DFT results

orthorhombic IrS2 (Pnma) | r²SCAN+rVV10 | unit cell volume: 399.6 Å³ | number of atoms in the cell: 24
chalcopyrite GeMnP2 | OFR2 | unit cell volume (Z = 4): 318.6 Å³
SnGe6Si (R3m) | r²SCAN+rVV10 | unit cell volume (hexagonal axes): 569.3 Å³ | number of formula units Z: 3
monoclinic Se4V2Zr (C2/m) | r²SCAN+rVV10 | unit cell volume: 295.8 Å³ | number of formula units Z: 2 | volume per atom: 21.13 Å³
cubic AgAlCd2 (F-43m) | PET-MAD-S 1.6 (machine-learned potential) | unit cell volume: 307.5 Å³ | number of formula units Z: 4
cubic MnMoNbTa (F-43m) | r2SCAN | unit cell volume: 247.5 Å³ | number of formula units Z: 4 | volume per atom: 15.47 Å³
orthorhombic Mg3P4W (Pmn21) | r²SCAN+rVV10 | unit cell volume: 377.0 Å³ | number of formula units Z: 2
monoclinic Ag2Br4Pb (C2/m) | MS0 | unit cell volume: 453.9 Å³ | number of atoms in the cell: 14
rhombohedral PbSb2Te5Tl2 (R3m) | r²SCAN+rVV10 | unit cell volume (hexagonal axes, Z = 3): 1012 Å³
orthorhombic BaLu2O4 (Cmcm) | r2SCAN | unit cell volume (28 atoms): 420.0 Å³
hexagonal PbYZn (P63/mmc) | r2SCAN | unit cell volume (Z = 4): 289.2 Å³ | volume per atom: 24.10 Å³
monoclinic CaGeSe4SnSr (P2/m) | PBEsol (remark: doubtful: it relaxed to a cell whose proportions differ from the given one's by over 8%) | unit cell volume: 210.1 Å³ | number of atoms in the cell: 8
trigonal HfS3Se5Ti3 (P3m1) | HSE06+D3(BJ) | unit cell volume: 242.9 Å³ | number of formula units Z: 1
orthorhombic Cl6F2NaZr2 (Immm) | r²SCAN+rVV10 | unit cell volume: 515.0 Å³ | number of atoms in the cell: 22
orthorhombic ordered Hf0.5Ti0.5O2 (Pmc21) | PBE (remark: doubtful) | unit cell volume: 225.7 Å³ | number of atoms in the cell: 12 | volume per atom: 18.81 Å³
tetragonal RuSi3Th (I4mm) | r2SCAN | unit cell volume (Z = 2): 177.0 Å³ | volume per atom: 17.70 Å³
tetragonal Ba2CrO6Ti (P4/mmm) | SevenNet-l3i5 (machine-learned potential) | unit cell volume: 130.6 Å³ | number of atoms in the cell: 10
rhombohedral Ga2O3 (R3m) | PET-OMAD-S (machine-learned potential) | unit cell volume (hexagonal axes): 154.3 Å³ | number of formula units Z: 3
AuIn3Sb2Te2 (P-4m2) | r²SCAN+rVV10 | unit cell volume: 270.1 Å³ | number of atoms in the cell: 8 | volume per atom: 33.76 Å³
hexagonal GeSe (P63mc) | rev-vdW-DF2 | unit cell volume: 113.8 Å³ | number of atoms in the cell: 4 | volume per atom: 28.44 Å³
SrMn2As2 (P-3m1) | PBE | unit cell volume (5 atoms): 112.4 Å³
trigonal AuCuPd2Sn4 (P-31m) | r²SCAN+SOC | unit cell volume (Z = 3): 487.7 Å³ | volume per atom: 20.32 Å³
orthorhombic CaLaNi2Si4 (Amm2) | HSE06 | unit cell volume: 276.5 Å³ | number of formula units Z: 2 | volume per atom: 17.28 Å³
tetragonal AlRe2 (I4/mmm) | r2SCAN | unit cell volume (Z = 2): 85.15 Å³